Compound & Space group & Method & Result \\
\hline
LaVGe3 & P63/mmc & DFT (r2SCAN) & depth of absorption at 30.4 nm by TDDFT 35.9 nm; depth of absorption at 58.4 nm by TDDFT 17.3 nm; reflectance at 30.4 nm by TDDFT 0.28 %; reflectance at 58.4 nm by TDDFT 3.5 %; depth of absorption at 30.4 nm over that at 58.4 nm 2.1 \\
Cs2SeBr6 & Fm-3m & DFT-LDA & depth of absorption at 30.4 nm by TDDFT 112.4 nm; depth of absorption at 58.4 nm by TDDFT 14.2 nm; reflectance at 30.4 nm by TDDFT 0.41 %; reflectance at 58.4 nm by TDDFT 10.2 %; depth of absorption at 30.4 nm over that at 58.4 nm 7.9 \\
Cs2PuCl6 & P-3m1 & DFT-LDA & depth of absorption at 30.4 nm by TDDFT 68.0 nm; depth of absorption at 58.4 nm by TDDFT 11.5 nm; reflectance at 30.4 nm by TDDFT 0.41 %; reflectance at 58.4 nm by TDDFT 10.3 %; depth of absorption at 30.4 nm over that at 58.4 nm 5.9 \\
layered hexagonal MgMoN2 & - & DFT-LDA & depth of absorption at 30.4 nm by TDDFT 11.0 nm; depth of absorption at 58.4 nm by TDDFT 7.5 nm; reflectance at 30.4 nm by TDDFT 1.24 %; reflectance at 58.4 nm by TDDFT 16.8 % \\